Calculated properties

chromium diphosphide in No. 12, (001)-oriented surface, top layer P, then Cr; r2SCAN meta-GGA; half the trace of the surface stress tensor (tensile positive) 4.2 N/m
Y2TiO2N2 in R3m; HSE06 hybrid DFT; computed band gap 1.78 eV
LiBaSbCl6 in No. 149; r2SCAN+rVV10; electron DOS effective mass 1.4 mₑ; CB effective density of states at 300 K 4.3e+19 per cm³; energy distance from the lowest conduction band to the next 0.21 eV; effective mass of a hole (m*h) 5.5 mₑ; hole density-of-states effective mass 5.6 mₑ; NV (300 K) 3.3e+20 per cm³
Tl2Sb2OF10 in No. 13; r2SCAN meta-GGA; formation energy from the elements -2.37 eV per atom
calcium thioaluminate in No. 166; rVV10; formation energy from the elements -1.50 eV per atom
PdAl2 in No. 225, Ag_Pd center, substitution level 1/8; WC (remark: doubtful: it includes the strain energy of another functional's geometry); ΔE_sub 1.63 eV
CaLa3Pt3 in No. 148; r2SCAN meta-GGA; interband contribution to ε2 at 3 eV 8.9; interband contribution to ε2 at 5 eV 7.4
LaY2MgN in No. 123; r2SCAN meta-GGA; per-atom electron population of the occupied N(2p) states 4.1; nitrogen 2p band centre (filled states only, Fermi level at zero) -3.33 eV
CaAu3Al3 in No. 11; r2SCAN meta-GGA; total DOS at the Fermi energy calculated with SOC 0.36 per eV per atom
CsKSrI4 in No. 107; HSE06 hybrid DFT; computed band gap 4.47 eV
Sc3Pd4Ga in No. 123; r2SCAN meta-GGA; per-atom electron population of the occupied Sc(3d) states 1.7; scandium 3d band centre (filled states only, Fermi level at zero) -2.64 eV; per-atom electron population of the occupied Pd(4d) states 9.3; palladium 4d band centre (filled states only, Fermi level at zero) -3.70 eV; per-atom electron population of the occupied Ga(4s) states 1.3; gallium 4s band centre (filled states only, Fermi level at zero) -6.78 eV
Pd3PtAg3 in No. 148; r2SCAN meta-GGA; colour parameter L* 82; color coordinate a* 0.00; CIE b* 4; CIELAB chroma C* 4
cubic RbI(100)/orthorhombic AlGaN2(010) [wurtzite (10-10)]; r2SCAN+rVV10 with HSE06 band edges; VBO (RbI relative to AlGaN2) -0.55 eV; CBO (RbI relative to AlGaN2) -0.34 eV
LiNbO3-type magnesium metatitanate in No. 161, hole carriers; r2SCAN + spin-orbit coupling; highest power factor normalised by the relaxation time at 300 K 17 ×10¹⁰ W/(m K² s); highest power factor normalised by the relaxation time at 600 K 34 ×10¹⁰ W/(m K² s); highest power factor normalised by the relaxation time at 900 K 37 ×10¹⁰ W/(m K² s)
SrMg2Bi2 in No. 139; r2SCAN+rVV10; hole effective mass in the ab plane 1.1 mₑ; hole eff. mass (c direction) 0.11 mₑ
germyl chloride in No. 36, under 2 GPa pressure; r2SCAN+D3(BJ); atomic volume 13.6 Å^3/atom
La2Rh3CuSn4 in P-4m2; r2SCAN meta-GGA; principal EFG component Vzz at the La site 4.99 ×10²¹ V/m²; EFG asymmetry parameter η at the La site 0.58; abs(CQ) for La 24.8 MHz; max. NQR freq. (La) 5.14 MHz; principal EFG component Vzz at the Cu site 1.33 ×10²¹ V/m²; EFG asymmetry parameter η at the Cu site 0.00
HfCrPt6 in No. 123; DFT (PBEsol); near-Fermi-level density of states (DOS, window half-width ≈ 0.4 eV) 0.860 states/eV per atom; spin polarization ratio near the Fermi energy 54.12 %; maximum site-projected spin moment 2.976 μB
Li2W2O7 in P-1; r2SCAN meta-GGA; elastic constant C11 140 GPa; elastic constant C12 41.1 GPa; elastic constant C13 32.6 GPa; elastic constant C22 111 GPa; elastic constant C23 52.2 GPa; elastic constant C33 85.6 GPa
SrCuAgSi2 in I-4m2; r2SCAN meta-GGA; mean Bader basin volume V_Bader of Sr 17.6 Å3; mean Bader basin volume V_Bader of Cu 15.9 Å3; mean Bader basin volume V_Bader of Ag 20.2 Å3; mean Bader basin volume V_Bader of Si 20.1 Å3
potassium cobalt formate in No. 15; r2SCAN+U; ratio of bulk to shear moduli (K/G) 1.93; longitudinal acoustic velocity 4.60 km/s; speed of sound (transverse waves) 2.55 km/s; average sound velocity 2.84 km/s; θ_Debye 372 K; κ_min 1.0 W/m-K
Rh2IrGa3 in No. 123, (103)-oriented surface, top layer Rh2IrGa3, then Rh2IrGa3; r2SCAN meta-GGA; E_surf 1.31 J/m2
BaSrMgAsP in No. 36; r2SCAN + spin-orbit coupling; energy separation between the VBM and the split-off band 0.12 eV; valence-band spin-splitting energy 22 meV; k-linear spin-splitting coefficient of the valence band 0.36 eV Å; spin-orbit-induced spin splitting in the conduction band 0.00 meV
NaAc3Mn2O9 in No. 164; r2SCAN+U; E_hull 0.0 meV/atom; ρ 8.55 g/cc; energy of formation including the spin-orbit interaction -2.939 eV per atom